## triclinic C₂H₁₄CuF₈N₂O₄V₂ (space group P1̄)
r2SCAN+U+rVV10 results
hull distance: 83 meV/atom
theoretical density: 2.58 g/cm³